(001)-oriented ZrTi2Sb surface [P4_2/mmc] by r²SCAN => surface energy 1.48 J/m²
(112)-oriented Cu2HgTiS4 surface [P-42m] by r²SCAN (remark: may be polar) => surface energy 0.52 J/m²
(010)-oriented Pb4SnS2Se3 surface [Cm], 6.4 Å slab by TM (remark: doubtful: it includes the strain energy of another functional's geometry) => surface energy 0.51 J/m²
(001)-oriented Mn2As surface [P4/nmm], top layer Mn, then As by r²SCAN => surface energy 0.76 J/m²
(10-11)-oriented alpha-MnTe surface by r2SCAN+rVV10 (remark: may be polar) => surface energy 0.72 J/m²
(001)-oriented Tm3S4 surface [C2/m] by r2SCAN+rVV10 => surface energy 0.77 J/m²
(112)-oriented PdIn4 surface [P4/nbm] by r2SCAN+rVV10 => surface energy 0.74 J/m²
(010)-oriented CaAgGe2 surface [Pnma], 10.8 Å slab by GGA-PBEsol => surface energy 0.95 J/m²
(XeF2)(N2O4) [P-1], (001) surface plane by r2SCAN+rVV10 => surface energy 0.16 J/m²
(100)-oriented HfTa2Al2 surface [P4/mbm], 10.7 Å slab by r2SCAN+SOC (remark: doubtful: it includes the strain energy of another functional's geometry) => surface energy 2.72 J/m²
(311)-oriented RbAu surface [F-43m] by r2SCAN+rVV10 (remark: perhaps lowered by a distortion) => surface energy 0.04 J/m²
(100)-oriented CaTa3ON5 surface [Iba2] by r²SCAN => surface energy 1.78 J/m²
Cu4Se3 [P63/m], (10-11) surface by r²SCAN (remark: perhaps lowered by a distortion) => surface energy 0.32 J/m²
(102)-oriented CeNiGa6 surface [P4/mmm], top layer Ga, then 2 Ga by r²SCAN => surface energy 0.98 J/m²
(001)-oriented Ba3GeO surface [Pnma], 3.7 Å slab by MACE-MPA-0 (machine-learned potential) => surface energy 0.41 J/m²
(10-2)-oriented HfV11O18 surface [P1] by r²SCAN => surface energy 1.42 J/m²
(101)-oriented Co5Al6 surface [Immm] by r²SCAN => surface energy 2.30 J/m²
K2Cd3Te4 [Pm], (221) surface by r2SCAN+rVV10 => surface energy 0.36 J/m²
(100)-oriented KCdGeAs2 surface [P-1], top layer K, then K and 2 As by r2SCAN+rVV10 => surface energy 0.37 J/m²
(010)-oriented TiNb2Mo3 surface [Cmm2], 6.8 Å slab by r²SCAN => surface energy 2.64 J/m²
(211)-oriented Ta2NbB2 surface [P4/mbm] by r²SCAN => surface energy 3.28 J/m²
(10-11)-oriented Pb3V2O8 surface [R-3m], same orientation, cut at a different position by r²SCAN (remark: perhaps lowered by a distortion) => surface energy 0.59 J/m²
(100)-oriented Co16Si7BP8 surface [P1], spin polarisation off by r²SCAN => surface energy 2.18 J/m²
YPtAg2 [I4/mmm], (100) surface, 4.0 Å film by WC (remark: doubtful: it includes the strain energy of another functional's geometry) => surface energy 1.58 J/m²